DFT results

| crystal | space group | theory | magnetization [T] | spin polarization at the Fermi level [%] |
|---|---|---|---|---|
| VEuBaO4 | No. 5 | r2SCAN+U | 0.96 | 100 |
| RuRhYb2O6 | No. 12 | DFT-r2SCAN | 0.30 | -100 |